Simulation summary

I2 Yb1 (space group P-3m1), p-type carriers by r2SCAN + spin-orbit coupling (remark: The undoped crystal's own electrons and holes change the coefficient by 10 μV/K or more up to 10¹⁹ per cm³ at 300 K, up to 10²¹ at 600 K and up to 10²¹ at 900 K, and the second set's often at heavier doping and lower temperature too. Those values, of which some even have their sign reversed, hang on the gap, and on giving electrons and holes the same relaxation time. r2SCAN usually makes a gap too narrow. HSE06 gives these bands a gap of 2.43 eV; The holes are so heavy that they may hop rather than move in bands, which the calculation assumes) → max. power factor/τ (T = 300 K) 3.1 ×10¹⁰ W/(m K² s)
6H-RbMgH<sub>3</sub>, p-type carriers by r2SCAN + spin-orbit coupling → max. power factor/τ (T = 300 K) 13 ×10¹⁰ W/(m K² s), max. power factor/τ (T = 600 K) 29 ×10¹⁰ W/(m K² s), max. power factor/τ (T = 900 K) 38 ×10¹⁰ W/(m K² s)
Sr4PdO6 (space group R-3c), electrons by HSE06 + spin-orbit coupling → max. power factor/τ (T = 300 K) 20 ×10¹⁰ W/(m K² s), max. power factor/τ (T = 600 K) 29 ×10¹⁰ W/(m K² s), max. power factor/τ (T = 900 K) 30 ×10¹⁰ W/(m K² s)
Ag1 K2 P1 (space group Cmcm), p-type carriers by r2SCAN + spin-orbit coupling (remark: The undoped crystal's own electrons and holes change the coefficient by 10 μV/K or more up to 10¹⁸ per cm³ at 900 K, and the second set's often at heavier doping and lower temperature too. Those values hang on the gap, and on giving electrons and holes the same relaxation time. r2SCAN usually makes a gap too narrow. HSE06 gives these bands a gap of 1.83 eV) → max. power factor/τ (T = 300 K) 13 ×10¹⁰ W/(m K² s), max. power factor/τ (T = 600 K) 23 ×10¹⁰ W/(m K² s), max. power factor/τ (T = 900 K) 30 ×10¹⁰ W/(m K² s)
BiInSeS2 (space group P21/m), holes by r2SCAN + spin-orbit coupling (remark: The undoped crystal's own electrons and holes change the coefficient by 10 μV/K or more up to 10¹⁸ per cm³ at 900 K, and the second set's often at heavier doping and lower temperature too. Those values hang on the gap, and on giving electrons and holes the same relaxation time. r2SCAN usually makes a gap too narrow. HSE06 gives these bands a gap of 1.35 eV) → max. power factor/τ (T = 300 K) 26 ×10¹⁰ W/(m K² s), max. power factor/τ (T = 600 K) 44 ×10¹⁰ W/(m K² s), max. power factor/τ (T = 900 K) 57 ×10¹⁰ W/(m K² s)
As2 Ba2 Ca2 O1 (space group I4/mmm), p-type carriers by r2SCAN + spin-orbit coupling (remark: The undoped crystal's own electrons and holes change the coefficient by 10 μV/K or more up to 10¹⁸ per cm³ at 900 K, and the second set's often at heavier doping and lower temperature too. Those values hang on the gap, and on giving electrons and holes the same relaxation time. r2SCAN usually makes a gap too narrow. HSE06 gives these bands a gap of 0.97 eV) → max. power factor/τ (T = 300 K) 3.3 ×10¹⁰ W/(m K² s), max. power factor/τ (T = 600 K) 9.8 ×10¹⁰ W/(m K² s), max. power factor/τ (T = 900 K) 23 ×10¹⁰ W/(m K² s)
Bi1 S3 Sb1 (space group Pnma), p-type carriers by r2SCAN + spin-orbit coupling (remark: The undoped crystal's own electrons and holes change the coefficient by 10 μV/K or more up to 10¹⁸ per cm³ at 900 K, and the second set's often at heavier doping and lower temperature too. Those values hang on the gap, and on giving electrons and holes the same relaxation time. r2SCAN usually makes a gap too narrow. HSE06 gives these bands a gap of 1.39 eV) → max. power factor/τ (T = 300 K) 13 ×10¹⁰ W/(m K² s), max. power factor/τ (T = 600 K) 24 ×10¹⁰ W/(m K² s), max. power factor/τ (T = 900 K) 33 ×10¹⁰ W/(m K² s)
half-Heusler HfRhBi, conduction-band electrons by r2SCAN + spin-orbit coupling (remark: The undoped crystal's own electrons and holes change the coefficient by 10 μV/K or more up to 10¹⁸ per cm³ at 600 K and up to 10¹⁹ at 900 K, and the second set's often at heavier doping and lower temperature too. Those values hang on the gap, and on giving electrons and holes the same relaxation time. HSE06 gives these bands a gap of 0.76 eV) → peak thermoelectric power factor per relaxation time at 300 K for a thermopower magnitude of 100 μV/K or more 1.6 ×10¹⁰ W/(m K² s)
Ag1 Se3 Te1 (space group C2/m), conduction-band electrons by r2SCAN + spin-orbit coupling (remark: The undoped crystal's own electrons and holes change the coefficient by 10 μV/K or more up to 10²⁰ per cm³ at 300 K, up to 10²⁰ at 600 K and up to 10²⁰ at 900 K, and the second set's often at heavier doping and lower temperature too. Those values hang on the overlap, and on giving electrons and holes the same relaxation time. r2SCAN can close a real gap. HSE06 gives these bands a gap of 0.16 eV) → max. power factor/τ (T = 300 K) 6.0 ×10¹⁰ W/(m K² s), max. power factor/τ (T = 600 K) 12 ×10¹⁰ W/(m K² s), max. power factor/τ (T = 900 K) 15 ×10¹⁰ W/(m K² s)
Na3CaMg3AlF14 (space group R-3m), holes by r2SCAN + spin-orbit coupling (remark: The holes are so heavy that they may hop rather than move in bands, which the calculation assumes) → max. power factor/τ (T = 300 K) 3.7 ×10¹⁰ W/(m K² s), max. power factor/τ (T = 600 K) 4.2 ×10¹⁰ W/(m K² s), max. power factor/τ (T = 900 K) 4.6 ×10¹⁰ W/(m K² s)
O3 Sn2 (space group C2/m), conduction-band electrons by HSE06 + spin-orbit coupling → peak thermoelectric power factor per relaxation time at 300 K for a thermopower magnitude of 100 μV/K or more 4.9 ×10¹⁰ W/(m K² s), peak thermoelectric power factor per relaxation time at 600 K for a thermopower magnitude of 100 μV/K or more 13 ×10¹⁰ W/(m K² s), peak thermoelectric power factor per relaxation time at 900 K for a thermopower magnitude of 100 μV/K or more 46 ×10¹⁰ W/(m K² s)
Sn2(PO4)Cl (space group Ama2), electrons by r2SCAN + spin-orbit coupling → max. power factor/τ (T = 300 K) 9.6 ×10¹⁰ W/(m K² s), max. power factor/τ (T = 600 K) 27 ×10¹⁰ W/(m K² s), max. power factor/τ (T = 900 K) 40 ×10¹⁰ W/(m K² s)
wurtz-kesterite Ag<sub>2</sub>CdSnS<sub>4</sub>, conduction-band electrons by HSE06 + spin-orbit coupling → max. power factor/τ (T = 300 K) 1.7 ×10¹⁰ W/(m K² s), max. power factor/τ (T = 600 K) 4.5 ×10¹⁰ W/(m K² s), max. power factor/τ (T = 900 K) 8.0 ×10¹⁰ W/(m K² s)
BaBi2F8 (space group C2/m), electrons by r2SCAN + spin-orbit coupling → max. power factor/τ (T = 300 K) 12 ×10¹⁰ W/(m K² s), max. power factor/τ (T = 600 K) 19 ×10¹⁰ W/(m K² s), max. power factor/τ (T = 900 K) 22 ×10¹⁰ W/(m K² s)
C<sub>6</sub>H<sub>8</sub>O<sub>4</sub>Zn (space group P-1), conduction-band electrons by r2SCAN + spin-orbit coupling (remark: The electrons are so heavy that they may hop rather than move in bands, which the calculation assumes) → max. power factor/τ (T = 300 K) 8.5 ×10¹⁰ W/(m K² s)
BiNbO4 (space group Pnna), holes by r2SCAN + spin-orbit coupling → max. power factor/τ (T = 300 K) 14 ×10¹⁰ W/(m K² s), max. power factor/τ (T = 600 K) 30 ×10¹⁰ W/(m K² s), max. power factor/τ (T = 900 K) 38 ×10¹⁰ W/(m K² s)